Calculated properties

At the r²SCAN level, Fe3Rh4In (P4/mmm) shows an energy above competing phases of 20 meV/atom, a cohesive energy of 5.06 eV/atom and a states at Fermi level of 0.70 per eV per atom.
According to r²SCANh, AlBi6Y17O36 (P1) (remark: with spin-orbit coupling) has an energy above competing phases of 132 meV/atom.
According to r²SCAN+rVV10, Hf3InS6 (R-3) (remark: with spin-orbit coupling) has an energy above competing phases of 52 meV/atom.
According to r²SCAN+rVV10, KNaV2Mo2O12 (P1) has an energy above competing phases of 75 meV/atom.
According to r²SCAN, Bi8Sn2AuCo9Zr6Hf4 (P-4) has an energy above competing phases of 9 meV/atom.
According to r²SCAN, Sn2ZnCl6 (C2/c) has an energy above competing phases of 8 meV/atom.
According to r²SCAN, AuCo2Ti6C6 (Cmme) has an energy above competing phases of 70 meV/atom and a states at Fermi level of 0.31 per eV per atom.
According to r²SCAN, BiGeAsO6 (P312) has an energy above competing phases of 14 meV/atom.